WVO2 (R-3m) | GGA-PBEsol | heat of formation -1.6 eV atom⁻¹